DFT results

Q: What does phonons alone in r2SCAN, at 300 K give for ScO (scandium monoxide) in #59?
A: The r2SCAN electron mean free path at 300 K, including any spin-orbit correction is 8.7 nm and the resistivity due to electron-phonon scattering at 300 K is 41.00 uOhm cm.

Q: What does phonons alone in r2SCAN, at 300 K give for the palladium selenide Pd4Se in #114?
A: The r2SCAN electron mean free path at 300 K, including any spin-orbit correction is 4.7 nm and the resistivity due to electron-phonon scattering at 300 K is 53.39 uOhm cm.